Computed values

With HSE06+SOC, we obtain for monoclinic GaInSe2Te2Zn (C2) an intrinsic σ/τ along the most conductive axis at 900 K of 0.00031 ×10¹⁸ per Ω m s, an undoped σ/τ along the second-best conducting axis at 900 K of 0.00016 ×10¹⁸ per Ω m s and a σ_3/τ (undoped, 900 K) of 0.00015 ×10¹⁸ per Ω m s.

Calculations on trigonal C2Na2Pd (P-3m1) with r²SCAN+SOC (remark: The undoped crystal's own electrons and holes change the coefficient by 10 μV/K or more up to 10¹⁹ per cm³ at 900 K, and the second set's often at heavier doping and lower temperature too. Those values hang on the gap, and on giving electrons and holes the same relaxation time. r2SCAN usually makes a gap too narrow. HSE06 gives these bands a gap of 1.49 eV) yield an a-axis electrical conductivity per relaxation time σ/τ of the undoped material at 600 K of 0.0011 ×10¹⁸ per Ω m s, an a-axis electrical conductivity per relaxation time σ/τ of the undoped material at 900 K of 0.046 ×10¹⁸ per Ω m s, an intrinsic electrical conductivity in the c direction divided by the relaxation time at 600 K of 0.0038 ×10¹⁸ per Ω m s and an intrinsic electrical conductivity in the c direction divided by the relaxation time at 900 K of 0.15 ×10¹⁸ per Ω m s.

Calculations on hexagonal SnSrZn (P63/mmc) with r²SCAN+SOC (remark: The undoped crystal's own electrons and holes change the coefficient by 10 μV/K or more up to 10²⁰ per cm³ at 300 K, up to 10²⁰ at 600 K and up to 10²⁰ at 900 K, and the second set's often at heavier doping and lower temperature too. Those values, of which some even have their sign reversed, hang on the overlap, and on giving electrons and holes the same relaxation time. r2SCAN can close a real gap. HSE06 gives these bands no gap) yield an a-axis electrical conductivity per relaxation time σ/τ of the undoped material at room temperature of 35 ×10¹⁸ per Ω m s, an a-axis electrical conductivity per relaxation time σ/τ of the undoped material at 600 K of 43 ×10¹⁸ per Ω m s, an a-axis electrical conductivity per relaxation time σ/τ of the undoped material at 900 K of 52 ×10¹⁸ per Ω m s, an intrinsic electrical conductivity in the c direction divided by the relaxation time at room temperature of 14 ×10¹⁸ per Ω m s, an intrinsic electrical conductivity in the c direction divided by the relaxation time at 600 K of 15 ×10¹⁸ per Ω m s and an intrinsic electrical conductivity in the c direction divided by the relaxation time at 900 K of 17 ×10¹⁸ per Ω m s.

With r²SCAN+SOC, we obtain for orthorhombic NbPt2Sn2Y (Pmn21) (remark: The undoped crystal's own electrons and holes change the coefficient by 10 μV/K or more up to 10¹⁸ per cm³ at 600 K and up to 10¹⁹ at 900 K, and the second set's often at heavier doping and lower temperature too. Those values, of which some even have their sign reversed, hang on the gap, and on giving electrons and holes the same relaxation time. HSE06 gives these bands a gap of 0.93 eV) an a-axis electrical conductivity per relaxation time σ/τ of the undoped material at room temperature of 1.8e-05 ×10¹⁸ per Ω m s, an a-axis electrical conductivity per relaxation time σ/τ of the undoped material at 600 K of 0.023 ×10¹⁸ per Ω m s, an a-axis electrical conductivity per relaxation time σ/τ of the undoped material at 900 K of 0.30 ×10¹⁸ per Ω m s, a ratio of b-axis electrical conductivity to relaxation time at room temperature without doping of 2.9e-06 ×10¹⁸ per Ω m s, a ratio of b-axis electrical conductivity to relaxation time at 600 K without doping of 0.0030 ×10¹⁸ per Ω m s and a ratio of b-axis electrical conductivity to relaxation time at 900 K without doping of 0.037 ×10¹⁸ per Ω m s.

With r²SCAN+SOC, we obtain for IrSbP (P21/c) (remark: The undoped crystal's own electrons and holes change the coefficient by 10 μV/K or more up to 10¹⁸ per cm³ at 900 K, and the second set's often at heavier doping and lower temperature too. Those values hang on the gap, and on giving electrons and holes the same relaxation time. r2SCAN usually makes a gap too narrow. HSE06 gives these bands a gap of 1.39 eV) an intrinsic σ/τ at 600 K of 0.00055 ×10¹⁸ per Ω m s and an intrinsic σ/τ at 900 K of 0.030 ×10¹⁸ per Ω m s.

Calculations on monoclinic Ca3P4Sr2 (P21/c) with HSE06+SOC yield an intrinsic σ/τ at 900 K of 0.0021 ×10¹⁸ per Ω m s.

Calculations on tetragonal Ba3In2O5Se (P4/mmm) with r²SCAN+SOC (remark: The undoped crystal's own electrons and holes change the coefficient by 10 μV/K or more up to 10¹⁹ per cm³ at 900 K, and the second set's often at heavier doping and lower temperature too. Those values hang on the gap, and on giving electrons and holes the same relaxation time. r2SCAN usually makes a gap too narrow. HSE06 gives these bands a gap of 1.31 eV) yield an intrinsic σ/τ at 600 K of 0.0022 ×10¹⁸ per Ω m s and an intrinsic σ/τ at 900 K of 0.051 ×10¹⁸ per Ω m s.

Calculations on Ba3Ag2Zn2P4 (P-3m1) with r²SCAN+SOC (remark: The undoped crystal's own electrons and holes change the coefficient by 10 μV/K or more up to 10²⁰ per cm³ at 300 K, up to 10²⁰ at 600 K and up to 10²⁰ at 900 K, and the second set's often at heavier doping and lower temperature too. Those values hang on the overlap, and on giving electrons and holes the same relaxation time. r2SCAN can close a real gap) yield an a-axis electrical conductivity per relaxation time σ/τ of the undoped material at 600 K of 22 ×10¹⁸ per Ω m s and an a-axis electrical conductivity per relaxation time σ/τ of the undoped material at 900 K of 26 ×10¹⁸ per Ω m s.

With HSE06+SOC, we obtain for D022 Al3Ta an a-axis electrical conductivity per relaxation time σ/τ of the undoped material at room temperature of 59 ×10¹⁸ per Ω m s, an a-axis electrical conductivity per relaxation time σ/τ of the undoped material at 600 K of 64 ×10¹⁸ per Ω m s, an a-axis electrical conductivity per relaxation time σ/τ of the undoped material at 900 K of 69 ×10¹⁸ per Ω m s, an intrinsic electrical conductivity in the c direction divided by the relaxation time at room temperature of 35 ×10¹⁸ per Ω m s, an intrinsic electrical conductivity in the c direction divided by the relaxation time at 600 K of 46 ×10¹⁸ per Ω m s and an intrinsic electrical conductivity in the c direction divided by the relaxation time at 900 K of 58 ×10¹⁸ per Ω m s.

With r²SCAN+SOC, we obtain for tetragonal HoIrSi3 (I4mm) (remark: The undoped crystal's own electrons and holes change the coefficient by 10 μV/K or more up to 10²¹ per cm³ at 300 K, up to 10²¹ at 600 K and up to 10²¹ at 900 K, and the second set's often at heavier doping and lower temperature too. Those values hang on the overlap, and on giving electrons and holes the same relaxation time. In the DFT code and without spin-orbit coupling, HSE06 gives these bands no gap) an a-axis electrical conductivity per relaxation time σ/τ of the undoped material at room temperature of 340 ×10¹⁸ per Ω m s, an a-axis electrical conductivity per relaxation time σ/τ of the undoped material at 600 K of 350 ×10¹⁸ per Ω m s, an a-axis electrical conductivity per relaxation time σ/τ of the undoped material at 900 K of 350 ×10¹⁸ per Ω m s, an intrinsic electrical conductivity in the c direction divided by the relaxation time at room temperature of 340 ×10¹⁸ per Ω m s, an intrinsic electrical conductivity in the c direction divided by the relaxation time at 600 K of 340 ×10¹⁸ per Ω m s and an intrinsic electrical conductivity in the c direction divided by the relaxation time at 900 K of 340 ×10¹⁸ per Ω m s.

Calculations on monoclinic F3In2 (C2/m) with HSE06+SOC yield an intrinsic σ/τ at 900 K of 0.00013 ×10¹⁸ per Ω m s.

Calculations on rhombohedral P2Se6Zr (R3) with r²SCAN+SOC yield an a-axis electrical conductivity per relaxation time σ/τ of the undoped material at 900 K of 0.00038 ×10¹⁸ per Ω m s and an intrinsic electrical conductivity in the c direction divided by the relaxation time at 900 K of 0.00014 ×10¹⁸ per Ω m s.

With r²SCAN+SOC, we obtain for PtBe5 (F-43m) (remark: The undoped crystal's own electrons and holes change the coefficient by 10 μV/K or more up to 10¹⁹ per cm³ at 300 K, up to 10²⁰ at 600 K and up to 10²⁰ at 900 K, and the second set's often at heavier doping and lower temperature too. Those values hang on the gap, and on giving electrons and holes the same relaxation time. HSE06 gives these bands a gap of 0.31 eV) an intrinsic σ/τ at room temperature of 1.1 ×10¹⁸ per Ω m s, an intrinsic σ/τ at 600 K of 7.9 ×10¹⁸ per Ω m s and an intrinsic σ/τ at 900 K of 19 ×10¹⁸ per Ω m s.

Calculations on tetragonal Cu2Se4W (P-42m) with HSE06+SOC yield an intrinsic σ/τ at 900 K of 0.00058 ×10¹⁸ per Ω m s.

Calculations on monoclinic GePdS2Se (C2/m) with r²SCAN+SOC (remark: The undoped crystal's own electrons and holes change the coefficient by 10 μV/K or more up to 10¹⁸ per cm³ at 900 K, and the second set's often at heavier doping and lower temperature too. Those values hang on the gap, and on giving electrons and holes the same relaxation time. r2SCAN usually makes a gap too narrow) yield an intrinsic σ/τ along the most conductive axis at 600 K of 4.9e-05 ×10¹⁸ per Ω m s, an intrinsic σ/τ along the most conductive axis at 900 K of 0.0060 ×10¹⁸ per Ω m s, an undoped σ/τ along the second-best conducting axis at 600 K of 3.9e-05 ×10¹⁸ per Ω m s and an undoped σ/τ along the second-best conducting axis at 900 K of 0.0040 ×10¹⁸ per Ω m s.

With r²SCAN+SOC, we obtain for monoclinic LaNb7O12 (P21/c) (remark: The undoped crystal's own electrons and holes change the coefficient by 10 μV/K or more up to 10¹⁹ per cm³ at 600 K and up to 10²⁰ at 900 K, and the second set's often at heavier doping and lower temperature too. Those values hang on the gap, and on giving electrons and holes the same relaxation time. r2SCAN usually makes a gap too narrow. In the DFT code and without spin-orbit coupling, HSE06 gives these bands a gap of 1.21 eV) an intrinsic σ/τ along the most conductive axis at room temperature of 3.1e-05 ×10¹⁸ per Ω m s, an intrinsic σ/τ along the most conductive axis at 600 K of 0.020 ×10¹⁸ per Ω m s, an intrinsic σ/τ along the most conductive axis at 900 K of 0.18 ×10¹⁸ per Ω m s, an undoped σ/τ along the second-best conducting axis at room temperature of 1.8e-05 ×10¹⁸ per Ω m s, an undoped σ/τ along the second-best conducting axis at 600 K of 0.015 ×10¹⁸ per Ω m s and an undoped σ/τ along the second-best conducting axis at 900 K of 0.15 ×10¹⁸ per Ω m s.

With r²SCAN+SOC, we obtain for trigonal Cu2LiP2Y (P-3m1) (remark: The undoped crystal's own electrons and holes change the coefficient by 10 μV/K or more up to 10²⁰ per cm³ at 300 K, up to 10²¹ at 600 K and up to 10²¹ at 900 K, and the second set's often at heavier doping and lower temperature too. Those values, of which some even have their sign reversed, hang on the overlap, and on giving electrons and holes the same relaxation time. r2SCAN can close a real gap. HSE06 gives these bands no gap) an intrinsic σ/τ at room temperature of 68 ×10¹⁸ per Ω m s, an intrinsic σ/τ at 600 K of 69 ×10¹⁸ per Ω m s and an intrinsic σ/τ at 900 K of 72 ×10¹⁸ per Ω m s.

With HSE06+SOC, we obtain for MgCuAs (P4/nmm) an intrinsic σ/τ at room temperature of 0.069 ×10¹⁸ per Ω m s, an intrinsic σ/τ at 600 K of 1.1 ×10¹⁸ per Ω m s and an intrinsic σ/τ at 900 K of 3.7 ×10¹⁸ per Ω m s.

Calculations on KSb2 (C2/m) with HSE06+SOC yield an intrinsic σ/τ along the most conductive axis at 600 K of 0.048 ×10¹⁸ per Ω m s, an intrinsic σ/τ along the most conductive axis at 900 K of 0.66 ×10¹⁸ per Ω m s, an undoped σ/τ along the second-best conducting axis at 600 K of 0.014 ×10¹⁸ per Ω m s, an undoped σ/τ along the second-best conducting axis at 900 K of 0.16 ×10¹⁸ per Ω m s, a σ_3/τ (undoped, 600 K) of 0.0058 ×10¹⁸ per Ω m s and a σ_3/τ (undoped, 900 K) of 0.080 ×10¹⁸ per Ω m s.

Calculations on monoclinic ordered AgTe0.5S1.5 (Cc) with r²SCAN+SOC yield an intrinsic σ/τ at 900 K of 0.00092 ×10¹⁸ per Ω m s.

Calculations on BiAsSe3 (P21/m) with HSE06+SOC yield an intrinsic σ/τ at room temperature of 0.0045 ×10¹⁸ per Ω m s, an intrinsic σ/τ at 600 K of 0.22 ×10¹⁸ per Ω m s and an intrinsic σ/τ at 900 K of 1.1 ×10¹⁸ per Ω m s.

With HSE06+SOC, we obtain for monoclinic As2BaIn2 (P2/m) an intrinsic σ/τ at 600 K of 0.0039 ×10¹⁸ per Ω m s and an intrinsic σ/τ at 900 K of 0.061 ×10¹⁸ per Ω m s.

Calculations on SrGaAlTe4 (P4/nbm) with HSE06+SOC yield an intrinsic σ/τ at 900 K of 0.0013 ×10¹⁸ per Ω m s.

With HSE06+SOC, we obtain for Sb2AsSe2 (C2/m) a σ_3/τ (undoped, 300 K) of 0.0021 ×10¹⁸ per Ω m s, a σ_3/τ (undoped, 600 K) of 0.095 ×10¹⁸ per Ω m s and a σ_3/τ (undoped, 900 K) of 0.50 ×10¹⁸ per Ω m s.

With r²SCAN+SOC, we obtain for BaGaSnH (P3m1) (remark: The undoped crystal's own electrons and holes change the coefficient by 10 μV/K or more up to 10¹⁸ per cm³ at 600 K and up to 10¹⁹ at 900 K, and the second set's often at heavier doping and lower temperature too. Those values hang on the gap, and on giving electrons and holes the same relaxation time. r2SCAN usually makes a gap too narrow. HSE06 gives these bands a gap of 0.69 eV) an a-axis electrical conductivity per relaxation time σ/τ of the undoped material at room temperature of 0.00027 ×10¹⁸ per Ω m s, an a-axis electrical conductivity per relaxation time σ/τ of the undoped material at 600 K of 0.045 ×10¹⁸ per Ω m s, an a-axis electrical conductivity per relaxation time σ/τ of the undoped material at 900 K of 0.39 ×10¹⁸ per Ω m s, an intrinsic electrical conductivity in the c direction divided by the relaxation time at room temperature of 2.4e-05 ×10¹⁸ per Ω m s, an intrinsic electrical conductivity in the c direction divided by the relaxation time at 600 K of 0.0052 ×10¹⁸ per Ω m s and an intrinsic electrical conductivity in the c direction divided by the relaxation time at 900 K of 0.060 ×10¹⁸ per Ω m s.

Calculations on monoclinic CaSn5Te6 (C2/m) with r²SCAN+SOC (remark: The undoped crystal's own electrons and holes change the coefficient by 10 μV/K or more up to 10¹⁸ per cm³ at 600 K and up to 10¹⁹ at 900 K, and the second set's often at heavier doping and lower temperature too. Those values hang on the gap, and on giving electrons and holes the same relaxation time. r2SCAN usually makes a gap too narrow. HSE06 gives these bands a gap of 0.51 eV) yield an intrinsic σ/τ at room temperature of 0.00062 ×10¹⁸ per Ω m s, an intrinsic σ/τ at 600 K of 0.085 ×10¹⁸ per Ω m s and an intrinsic σ/τ at 900 K of 0.76 ×10¹⁸ per Ω m s.

Calculations on trigonal Bi2Sn2Te5 (P-3m1) with r²SCAN+SOC (remark: The undoped crystal's own electrons and holes change the coefficient by 10 μV/K or more up to 10¹⁹ per cm³ at 300 K, up to 10²⁰ at 600 K and up to 10²⁰ at 900 K, and the second set's often at heavier doping and lower temperature too. Those values hang on the overlap, and on giving electrons and holes the same relaxation time. r2SCAN can close a real gap. HSE06 gives these bands no gap) yield an a-axis electrical conductivity per relaxation time σ/τ of the undoped material at room temperature of 4.2 ×10¹⁸ per Ω m s, an a-axis electrical conductivity per relaxation time σ/τ of the undoped material at 600 K of 9.7 ×10¹⁸ per Ω m s, an a-axis electrical conductivity per relaxation time σ/τ of the undoped material at 900 K of 14 ×10¹⁸ per Ω m s, an intrinsic electrical conductivity in the c direction divided by the relaxation time at room temperature of 2.0 ×10¹⁸ per Ω m s, an intrinsic electrical conductivity in the c direction divided by the relaxation time at 600 K of 4.4 ×10¹⁸ per Ω m s and an intrinsic electrical conductivity in the c direction divided by the relaxation time at 900 K of 6.5 ×10¹⁸ per Ω m s.

With r²SCAN+SOC, we obtain for pyrite-type Bi2Pt (Pa-3) (remark: The undoped crystal's own electrons and holes change the coefficient by 10 μV/K or more up to 10²¹ per cm³ at 300 K, up to 10²¹ at 600 K and up to 10²¹ at 900 K, and the second set's often at heavier doping and lower temperature too. Those values hang on the overlap, and on giving electrons and holes the same relaxation time. HSE06 gives these bands no gap) an intrinsic σ/τ at room temperature of 91 ×10¹⁸ per Ω m s, an intrinsic σ/τ at 600 K of 97 ×10¹⁸ per Ω m s and an intrinsic σ/τ at 900 K of 110 ×10¹⁸ per Ω m s.

With HSE06+SOC, we obtain for cubic GeSc2Se4 (Fd-3m) an intrinsic σ/τ at 600 K of 0.00030 ×10¹⁸ per Ω m s and an intrinsic σ/τ at 900 K of 0.024 ×10¹⁸ per Ω m s.

With r²SCAN+SOC, we obtain for RbAuI3 (C2/m) (remark: The undoped crystal's own electrons and holes change the coefficient by 10 μV/K or more up to 10¹⁹ per cm³ at 600 K and up to 10²⁰ at 900 K, and the second set's often at heavier doping and lower temperature too. Those values, of which some even have their sign reversed, hang on the gap, and on giving electrons and holes the same relaxation time. r2SCAN usually makes a gap too narrow. HSE06 gives these bands a gap of 0.79 eV) an intrinsic σ/τ along the most conductive axis at room temperature of 0.00049 ×10¹⁸ per Ω m s, an intrinsic σ/τ along the most conductive axis at 600 K of 0.17 ×10¹⁸ per Ω m s, an intrinsic σ/τ along the most conductive axis at 900 K of 1.4 ×10¹⁸ per Ω m s, an undoped σ/τ along the second-best conducting axis at room temperature of 0.00036 ×10¹⁸ per Ω m s, an undoped σ/τ along the second-best conducting axis at 600 K of 0.11 ×10¹⁸ per Ω m s and an undoped σ/τ along the second-best conducting axis at 900 K of 0.87 ×10¹⁸ per Ω m s.

With HSE06+SOC, we obtain for rhombohedral BaGe7P12 (R-3) an intrinsic σ/τ at 900 K of 0.00076 ×10¹⁸ per Ω m s.

Calculations on tetragonal Cu2O2Se2Sr2Zn (I4/mmm) with r²SCAN+SOC (remark: The undoped crystal's own electrons and holes change the coefficient by 10 μV/K or more up to 10¹⁸ per cm³ at 900 K, and the second set's often at heavier doping and lower temperature too. Those values hang on the gap, and on giving electrons and holes the same relaxation time. r2SCAN usually makes a gap too narrow. HSE06 gives these bands a gap of 1.86 eV) yield an a-axis electrical conductivity per relaxation time σ/τ of the undoped material at 600 K of 0.00014 ×10¹⁸ per Ω m s, an a-axis electrical conductivity per relaxation time σ/τ of the undoped material at 900 K of 0.0089 ×10¹⁸ per Ω m s, an intrinsic electrical conductivity in the c direction divided by the relaxation time at 600 K of 0.00013 ×10¹⁸ per Ω m s and an intrinsic electrical conductivity in the c direction divided by the relaxation time at 900 K of 0.0087 ×10¹⁸ per Ω m s.